When LaPdPt (Imma) is calculated with DFT-r2SCAN (remark: metallic, and in good metals electrons carry most of the heat), the B/G is 2.97, the longitudinal wave velocity is 4.00 km s⁻¹, the shear sound velocity is 1.93 km s⁻¹, the Debye-averaged speed of sound is 2.17 km s⁻¹, the Debye temperature is 238 K and the κ_ph,min is 0.59 W/mK.
When Ca2AlSbO6 (P21/c) is calculated with DFT-r2SCAN, the B/G is 1.72, the longitudinal wave velocity is 8.14 km s⁻¹, the shear sound velocity is 4.66 km s⁻¹, the Debye-averaged speed of sound is 5.17 km s⁻¹, the Debye temperature is 692 K and the κ_ph,min is 2.0 W/mK.
We ran r2SCAN+rVV10 on NiN2Se2 (C2/m, monoclinic) and found that its B/G is 1.65, its longitudinal wave velocity is 3.12 km s⁻¹, its shear sound velocity is 1.81 km s⁻¹, its Debye-averaged speed of sound is 2.01 km s⁻¹, its Debye temperature is 220 K and its κ_ph,min is 0.51 W/mK.
When Cu2NiCo (R3m, rhombohedral) is calculated with DFT-r2SCAN (remark: metallic, and in good metals electrons carry most of the heat), the B/G is 2.52, the longitudinal wave velocity is 5.58 km s⁻¹, the shear sound velocity is 2.84 km s⁻¹, the Debye-averaged speed of sound is 3.18 km s⁻¹, the Debye temperature is 425 K and the κ_ph,min is 1.3 W/mK.
We ran DFT-r2SCAN on Cu3Ni (Imm2, orthorhombic) (remark: metallic, and in good metals electrons carry most of the heat) and found that its B/G is 2.91, its longitudinal wave velocity is 5.30 km s⁻¹, its shear sound velocity is 2.57 km s⁻¹, its Debye-averaged speed of sound is 2.89 km s⁻¹, its Debye temperature is 385 K and its κ_ph,min is 1.2 W/mK.
We ran DFT-r2SCAN on AlInY4O (Cmcm, orthorhombic) (remark: metallic, and in good metals electrons carry most of the heat) and found that its B/G is 1.66, its longitudinal wave velocity is 5.07 km s⁻¹, its shear sound velocity is 2.93 km s⁻¹, its Debye-averaged speed of sound is 3.25 km s⁻¹, its Debye temperature is 333 K and its κ_ph,min is 0.72 W/mK.
We ran DFT-r2SCAN on Zn3Sc2La3 (Immm, orthorhombic) (remark: metallic, and in good metals electrons carry most of the heat) and found that its B/G is 1.86, its longitudinal wave velocity is 3.85 km s⁻¹, its shear sound velocity is 2.15 km s⁻¹, its Debye-averaged speed of sound is 2.40 km s⁻¹, its Debye temperature is 241 K and its κ_ph,min is 0.52 W/mK.
We ran DFT-r2SCAN on ZnCu6Y2 (P-3m1, trigonal) (remark: metallic, and in good metals electrons carry most of the heat) and found that its B/G is 3.89, its longitudinal wave velocity is 4.34 km s⁻¹, its shear sound velocity is 1.90 km s⁻¹, its Debye-averaged speed of sound is 2.15 km s⁻¹, its Debye temperature is 255 K and its κ_ph,min is 0.72 W/mK.
We ran DFT-r2SCAN on In3AuO6 (P-1, triclinic) and found that its B/G is 2.76, its longitudinal wave velocity is 5.44 km s⁻¹, its shear sound velocity is 2.69 km s⁻¹, its Debye-averaged speed of sound is 3.02 km s⁻¹, its Debye temperature is 389 K and its κ_ph,min is 1.1 W/mK.
When GaCuPdMg (F-43m, cubic) is calculated with DFT-r2SCAN (remark: metallic, and in good metals electrons carry most of the heat), the B/G is 3.22, the longitudinal wave velocity is 4.71 km s⁻¹, the shear sound velocity is 2.21 km s⁻¹, the Debye-averaged speed of sound is 2.48 km s⁻¹, the Debye temperature is 304 K and the κ_ph,min is 0.86 W/mK.
We ran DFT-r2SCAN on Dy5S7 (C2/m) (remark: metallic, and in good metals electrons carry most of the heat) and found that its B/G is 2.00, its longitudinal wave velocity is 4.73 km s⁻¹, its shear sound velocity is 2.59 km s⁻¹, its Debye-averaged speed of sound is 2.89 km s⁻¹, its Debye temperature is 304 K and its κ_ph,min is 0.69 W/mK.
We ran DFT-r2SCAN on Ga8PdSc2 (P4/mmm, tetragonal) (remark: metallic, and in good metals electrons carry most of the heat) and found that its B/G is 2.33, its longitudinal wave velocity is 4.60 km s⁻¹, its shear sound velocity is 2.40 km s⁻¹, its Debye-averaged speed of sound is 2.69 km s⁻¹, its Debye temperature is 311 K and its κ_ph,min is 0.79 W/mK.